At the r²SCAN level, K2SnO3 (Pnma) shows an energy required to liberate one O2 molecule of 5.80 eV per molecule and a first-stage gravimetric O2 release capacity of 6.5 %.